crystal	symmetry	theory	energy separation to the next valence band of the same spin [eV]
Rb2TlNiF6	#148	r²SCAN+U	0.55
Ba2RuO5(OH)	#8	r²SCAN	0.84
Gd4GaSbS9	#41	r²SCAN	0.00